DFT results

We ran r2SCAN+rVV10 on a film of Li(110) on HfN(001) (rock salt type) and found that its work of separation W_sep is 1.76 J/m2, its effective work of adhesion min(W_sep, 2γ_metal) is 1.10 J/m2, its Young–Dupré contact angle is 0 deg and its interface spacing is 2.18 Å. We ran r2SCAN+rVV10 on cubic C(100) on orthorhombic CoAsS(010) and found that its work of separation W_sep is 3.03 J/m2 and its shortest interatomic distance across the interface is 1.78 Å. When cubic LaPd₃(100) on rhombohedral KSmS₂(10-14) is calculated with r2SCAN+rVV10 (remark: this method failed a lab check: work of separation), the work of separation W_sep is 1.24 J/m2. We ran r2SCAN+rVV10 on Pm-3m ScF3(110) on P63/mmc MoSe2(0001) and found that its work of separation W_sep is 0.120 J/m2, its shortest interatomic distance across the interface is 3.20 Å and its interface dipole Δ is -0.0488 eV. We ran r2SCAN+rVV10 on C2/m Hf2Te(001) on Fm-3m Cu(110), fit 2 and found that its work of separation W_sep is 1.86 J/m2, its shortest interatomic distance across the interface is 2.62 Å and its ΔΦ (Hf₂Te relative to Cu) is -1.11 eV. We ran r2SCAN+rVV10 on tetragonal CuAlSe₂(101) on orthorhombic SrCaSi(100) and found that its work of separation W_sep is 1.09 J/m2, its shortest interatomic distance across the interface is 2.44 Å and its interface dipole Δ is 3.03 eV. We ran r2SCAN+rVV10 on Ni(001) on N-ended TaN(10−12) (tungsten carbide structure) and found that its work of separation W_sep is 2.91 J/m2, its effective work of adhesion min(W_sep, 2γ_metal) is 2.91 J/m2, its Young–Dupré contact angle is 90 deg and its interface spacing is 1.46 Å. When L12 Ni₃Si(111) on CsCl-type SmRh(111) is calculated with r2SCAN+rVV10, the work of separation W_sep is 3.48 J/m2, the shortest interatomic distance across the interface is 2.33 Å and the ΔΦ (Ni₃Si relative to SmRh) is 1.36 eV.